DFT results

DFT-PBEsol predicts that GeCuTe2 in P4/mmm has a unit cell volume (Z = 1) of 89.61 Å³.
r2SCAN+U gives Ca3Mo2O7 in Cc a unit cell volume (48 atoms) of 610.1 Å³.
r2SCAN+U gives Sr6Y3Cu8FeO22 in P2/m a unit cell volume of 491.2 Å³, a number of atoms in the cell of 40 and a volume per atom of 12.28 Å³.
PET-OMAD-S (machine-learned potential) gives CsK2Bi in Fm-3m a unit cell volume (16 atoms) of 655.7 Å³.
MACE-MPA-0 (machine-learned potential) gives cubic perovskite CsHgCl3 a unit cell volume (5 atoms) of 158.0 Å³.
PET-OMat-S (machine-learned potential) predicts that Ti5VGa6 in Immm has a unit cell volume of 370.6 Å³, a number of atoms in the cell of 24 and a volume per atom of 15.44 Å³.
r2SCAN+rVV10 predicts that Tl2PrSmS4 in P2/m has a unit cell volume (8 atoms) of 219.8 Å³ and a volume per atom of 27.48 Å³.
revPBE predicts that Sn2SeS in P4/mmm has a unit cell volume of 110.6 Å³, a number of atoms in the cell of 4 and a volume per atom of 27.64 Å³.